Computed values

formula	symmetry	theory	bulk elastic modulus [GPa]
HfNbCN	P4mm, #99	PBEsol	291
NiAuBi3	P21/m	MACE-MPA-0 (machine-learned potential)	47